According to HSE06 hybrid DFT, C1b MnNiSb has a magnetic moment of 4.2 μB/formula unit.
According to SOGGA, Ce4Cu4O4Te3S [I4mm, tetragonal] (remark: another spin order may be lower) has a magnetic moment of 3.97 μB/formula unit.